DFT (PBEsol) run on GaInCa3 [Cmcm, no. 63] finished: volume of the conventional unit cell = 570.4 Å³, number of formula units Z = 4
DFT (r2SCAN) run on Fe3K [R-3m, no. 166] finished: volume of the conventional unit cell (hexagonal axes, 24 atoms) = 589.0 Å³, volume per atom = 24.54 Å³
DFT (PBE) run on antifluorite rubidium sulfide finished: volume of the conventional unit cell = 479.7 Å³, number of atoms in the cell = 12
PET-OMat-S (machine-learned potential) run on hexagonal potassium arsenide finished: volume of the conventional unit cell (Z = 2) = 309.5 Å³
DFT (r2SCAN) run on InSi [P-3m1, no. 164] finished: volume of the conventional unit cell (Z = 40) = 1907 Å³
DFT (PBEsol) run on Ta4Ni4In3Ga [P-43m] finished: volume of the conventional unit cell (12 atoms) = 201.0 Å³
DFT (r2SCAN) run on CaF2-type nickel disilicide finished: volume of the conventional unit cell = 156.1 Å³, number of formula units Z = 4, volume per atom = 13.01 Å³
WC run on LiNaRb2Te2 [P-4m2, no. 115] finished: volume of the conventional unit cell = 206.2 Å³, number of formula units Z = 1
DFT (r2SCAN) run on HfY3N4 [C2/m, no. 12] finished: volume of the conventional unit cell = 219.0 Å³, number of formula units Z = 2
DFT (PBEsol) run on GaAlAu2O4 [R-3m, no. 166] finished: volume of the conventional unit cell (hexagonal axes) = 276.2 Å³, number of formula units Z = 3
SevenNet-l3i5 (machine-learned potential) run on Ce2TeSeCl2 [P4mm, no. 99] finished: volume of the conventional unit cell (6 atoms) = 157.4 Å³
DFT (r2SCAN) run on Nb2In7C [R-3m] finished: volume of the conventional unit cell (hexagonal axes) = 654.3 Å³, number of atoms in the cell = 30